Crystal  Space group  Case  Functional  Result
HfZnAl2  I4/mmm  on the lattice of TaZnAl2  BEEF-vdW  ab-plane ρ × λ 9.704 10⁻¹⁶ Ω m²; ρλ figure of merit for c-axis transport 9.190 10⁻¹⁶ Ω m²
IrCu2Al  I4/mmm  on the lattice of NiCu2Al  DFT-PBEsol  ab-plane ρ × λ 9.657 10⁻¹⁶ Ω m²; ρλ figure of merit for c-axis transport 6.346 10⁻¹⁶ Ω m²
WPt3  I4/mmm  -  DFT-PBEsol  ab-plane ρ × λ 7.893 10⁻¹⁶ Ω m²; ρλ figure of merit for c-axis transport 14.46 10⁻¹⁶ Ω m²
MoCuAl4  P4/mmm  -  DFT-PBEsol  ab-plane ρ × λ 14.68 10⁻¹⁶ Ω m²; ρλ figure of merit for c-axis transport 15.05 10⁻¹⁶ Ω m²; Poisson's ratio (Voigt–Reuss–Hill average) 0.379
ZrTi2Ru3  P4/mmm  -  DFT-PBEsol  ab-plane ρ × λ 15.12 10⁻¹⁶ Ω m²; ρλ figure of merit for c-axis transport 17.11 10⁻¹⁶ Ω m²; Poisson's ratio (Voigt–Reuss–Hill average) 0.305; speed of sound (longitudinal, polycrystalline) 6.233 km/s; speed of sound (shear waves, polycrystal) 3.299 km/s; Debye temperature Θ_D from the average sound velocity 444.6 K
TaZnGaMg  I-4m2  constrained to the TaZnGaAl lattice  DFT-PBEsol  ab-plane ρ × λ 12.93 10⁻¹⁶ Ω m²; ρλ figure of merit for c-axis transport 8.536 10⁻¹⁶ Ω m²
VNb2CN2  I4/mmm  -  DFT-PBEsol  ab-plane ρ × λ 4.618 10⁻¹⁶ Ω m²; ρλ figure of merit for c-axis transport 9.743 10⁻¹⁶ Ω m²; Poisson's ratio (Voigt–Reuss–Hill average) 0.240; speed of sound (longitudinal, polycrystalline) 7.925 km/s; speed of sound (shear waves, polycrystal) 4.636 km/s; Debye temperature Θ_D from the average sound velocity 707.7 K
Ag2Ni3In  R-3m  -  DFT-PBEsol  ab-plane ρ × λ 10.42 10⁻¹⁶ Ω m²; ρλ figure of merit for c-axis transport 12.85 10⁻¹⁶ Ω m²; Poisson's ratio (Voigt–Reuss–Hill average) 0.347; speed of sound (longitudinal, polycrystalline) 4.566 km/s; speed of sound (shear waves, polycrystal) 2.207 km/s; Debye temperature Θ_D from the average sound velocity 304.4 K
WCuPtNi  I-4m2  -  DFT-r2SCAN  ab-plane ρ × λ 9.234 10⁻¹⁶ Ω m²; ρλ figure of merit for c-axis transport 29.54 10⁻¹⁶ Ω m²